{"compound": "CdHgSTe", "space_group": "R3m", "method": "rev-vdW-DF2", "cell volume (hexagonal axes) [Å³]": 376.0, "number of atoms in the cell": 12}
{"compound": "lanthanum nickel oxide LaNiO4", "space_group": "P-1", "method": "HSE06 hybrid DFT", "cell volume (6 atoms) [Å³]": 77.36}
{"compound": "cubic germanium telluride", "method": "PET-OMAD-S (machine-learned potential)", "cell volume (8 atoms) [Å³]": 205.2}
{"compound": "zirconium monogermanide", "space_group": "Pnma", "method": "r2SCAN meta-GGA", "cell volume (8 atoms) [Å³]": 150.6, "volume per atom [Å³]": 18.82}
{"compound": "BaCaCl4F16", "space_group": "P422", "method": "r2SCAN+rVV10", "cell volume [Å³]": 364.8, "number of formula units Z": 1}
{"compound": "Ag-Cd compound AgCd", "space_group": "P4/mmm", "method": "CHGNet 0.3.0 (machine-learned potential)", "cell volume [Å³]": 39.01, "number of atoms in the cell": 2}
{"compound": "praseodymium osmium silicide PrOsSi", "space_group": "Pnma", "method": "r2SCAN meta-GGA", "cell volume [Å³]": 230.5, "number of atoms in the cell": 12}
{"compound": "Sr-Ag-Pd-Ga compound SrAgPd2Ga", "space_group": "I-4m2", "method": "r2SCAN meta-GGA", "cell volume (10 atoms) [Å³]": 210.1}
{"compound": "Lu2Ge2O5", "space_group": "P-3m1", "method": "DFT (PBE)", "cell volume [Å³]": 136.9, "number of formula units Z": 1}
{"compound": "Zn-Al compound ZnAl4", "space_group": "R-3m", "method": "r2SCAN meta-GGA", "cell volume (hexagonal axes) [Å³]": 235.1, "number of formula units Z": 3}
{"compound": "SiGe", "space_group": "P3m1", "method": "PET-OMat-S (machine-learned potential)", "cell volume [Å³]": 263.9, "number of formula units Z": 6}
{"compound": "SrIn2As2", "space_group": "P63/mmc", "method": "MACE-MPA-0 (machine-learned potential)", "cell volume (Z = 2) [Å³]": 293.7}
{"compound": "MgAl2Se4", "space_group": "I-4", "method": "TPSS", "cell volume [Å³]": 362.2, "number of formula units Z": 2, "volume per atom [Å³]": 25.87}
{"compound": "Co-Cu-In compound CoCuIn2", "space_group": "Fm-3m", "method": "DFT (PBEsol)", "cell volume (Z = 4) [Å³]": 245.2}
{"compound": "Cr2LaGe2C", "space_group": "P4/mmm", "method": "DFT (PBEsol)", "cell volume [Å³]": 88.78, "number of formula units Z": 1}
{"compound": "Ti3Ag2TeP6O24", "space_group": "R3", "method": "DFT (PBEsol)", "cell volume (hexagonal axes, 108 atoms) [Å³]": 1425}
{"compound": "lithium cobalt tantalum oxide Li2Co3TaO8", "space_group": "R-3m", "method": "DFT (PBE)", "cell volume (hexagonal axes) [Å³]": 415.8, "number of formula units Z": 3}
{"compound": "Na3Mn2SbO6", "space_group": "C2/m", "method": "r2SCAN+U", "cell volume [Å³]": 280.8, "number of atoms in the cell": 24}
{"compound": "Sm", "space_group": "Fm-3m", "method": "r2SCAN meta-GGA", "cell volume (4 atoms) [Å³]": 135.5, "volume per atom [Å³]": 33.88}
{"compound": "W-Ru compound WRu3", "space_group": "P63/mmc", "method": "r2SCAN meta-GGA", "cell volume (Z = 2) [Å³]": 112.3}
{"compound": "TaCo", "space_group": "R-3m", "method": "PET-OMat-S (machine-learned potential)", "cell volume (hexagonal axes, 6 atoms) [Å³]": 88.41}
{"compound": "Ta-Mn-Al compound TaMnAl10", "space_group": "P312", "method": "PET-OMat-S (machine-learned potential)", "cell volume (12 atoms) [Å³]": 184.5, "volume per atom [Å³]": 15.37}
{"compound": "HfZr3S8", "space_group": "Pmmm", "method": "DFT (PBE)", "cell volume [Å³]": 244.3, "number of atoms in the cell": 12, "volume per atom [Å³]": 20.36}
{"compound": "Al3GaNAs3", "space_group": "Cm", "method": "GFN1-xTB (tight binding)", "cell volume [Å³]": 304.8, "number of atoms in the cell": 16}